Calculations on rubidium copper vanadium sulfide (Rb2CuVS4) (Fddd) (structure from r2SCAN with the rVV10 vdW correction) with B3LYP yield a calculated bandgap energy of 2.7 eV.
With r2SCAN, we obtain for terbium aluminum silicide (Tb6Al3Si) (I4/mcm) (remark: 4f levels left out) a calculated bandgap energy of 0.0 eV.